Computed values

| Crystal | Symmetry | Functional | Result |
|---|---|---|---|
| SnCrGaO6 | P42nm | r2SCAN+U | product of resistivity and electron mean free path along the least favourable axis 993 ×10⁻¹⁶ Ω m²; transport spin polarization 100 % |
| AgCu7 | P4/mmm | r2SCAN meta-GGA | product of resistivity and electron mean free path along the least favourable axis 7.88 ×10⁻¹⁶ Ω m² |
| Y6CO5 | C2/m | r2SCAN meta-GGA | product of resistivity and electron mean free path along the least favourable axis 14.1 ×10⁻¹⁶ Ω m² |
| Zr2SbAs | R3m | r2SCAN meta-GGA | product of resistivity and electron mean free path along the least favourable axis 305 ×10⁻¹⁶ Ω m² |
| Pt4NiCo | P4/mmm | r2SCAN meta-GGA | product of resistivity and electron mean free path along the least favourable axis 10.6 ×10⁻¹⁶ Ω m²; transport spin polarization 32 % |
| Bi2La6AsSe3 | C2/m | r2SCAN+rVV10 | product of resistivity and electron mean free path along the least favourable axis 37.2 ×10⁻¹⁶ Ω m² |
| CaPdZn | C2/m | r2SCAN meta-GGA | product of resistivity and electron mean free path along the least favourable axis 20.2 ×10⁻¹⁶ Ω m² |
| Al4Ir5Ta | P4/mmm | r2SCAN meta-GGA | product of resistivity and electron mean free path along the least favourable axis 20.8 ×10⁻¹⁶ Ω m² |
| Tl2AgPdF6 | I4/m | r2SCAN meta-GGA | product of resistivity and electron mean free path along the least favourable axis 68.4 ×10⁻¹⁶ Ω m²; transport spin polarization 100 % |
| PtTaS5 | Cmcm | r2SCAN+rVV10 | product of resistivity and electron mean free path along the least favourable axis 461 ×10⁻¹⁶ Ω m² |
| Ta2YbB6 | P6/mmm | r2SCAN meta-GGA | product of resistivity and electron mean free path along the least favourable axis 30.1 ×10⁻¹⁶ Ω m² |
| Au4AgPd | C2/m | r2SCAN meta-GGA | product of resistivity and electron mean free path along the least favourable axis 12.4 ×10⁻¹⁶ Ω m² |